non-crystalline Si23Ge13Te35Se29 | r2SCAN (remark: a learned potential made the glass) | static dielectric constant: 10.477
La4W3N10 (I4/mmm) | r2SCAN | mean Bader basin volume (La): 18.4 Å³ | mean Bader basin volume (W): 9.2 Å³ | mean Bader basin volume (N): 12.8 Å³
Cs3(B12H12)Cl (R-3m), holes | HSE06 + SOC | highest power factor over relaxation time (300 K): 17 ×10¹⁰ W/(m K² s) | highest power factor over relaxation time (600 K): 21 ×10¹⁰ W/(m K² s) | highest power factor over relaxation time (900 K): 20 ×10¹⁰ W/(m K² s)
Ba2ZnSn (Fm-3m) | r2SCAN | shear modulus: 18.6 GPa | Young's modulus: 45.3 GPa | Poisson ratio: 0.22 | density: 5.19 g/cm³ | hydrostatic bulk modulus: 26.6 GPa | universal anisotropy index: 0.09
Ti2WAgAl8 (P4mm), Ge substituting for Al (next to 8 Al and 4 W), 1 in 16 | r2SCAN (remark: doubtful: a missing or small moment may come from starting with too little spin, or none) | largest spin moment on one atom: 0.000 μB
ZrTi2N3 (Immm) | r2SCAN | bulk modulus: 275 GPa
Ta2PtS5 (Cmcm) | r2SCAN+rVV10 | colour CIELAB (L*): 64 | colour CIELAB (a*): 1 | colour CIELAB (b*): -2 | colour CIELAB (C*): 2
Sc2HfIr2 (P-3m1) | vdW-DF3-opt2 | density of states within about 0.2 eV of the Fermi level: 0.588 states/eV per atom